- HfTaV4 (#216): r2SCAN meta-GGA critical tensile strain ε_c at peak stress 28 %, ideal strength in ⟨100⟩ tension 25.0 GPa